| Crystal | Functional | Spin moment of Ti [μB] |
|---|---|---|
| beta-AuTi<sub>3</sub> | optB88-vdW | 0.00 |